r²SCAN+rVV10 gives BeHg3Se4 in I-42m, no. 121 a convex hull distance ΔE_hull of 38 meV/atom, a cohesive energy of 2.50 eV/atom, a density of 7.59 g/cm³ and a heat of formation with spin-orbit effects included of -0.398 eV/atom. DFT-r2SCAN predicts that AgGaO6Se2 in Pnma, no. 62 has a convex hull distance ΔE_hull of 0.0 meV/atom, a cohesive energy of 3.82 eV/atom and a density of 5.44 g/cm³.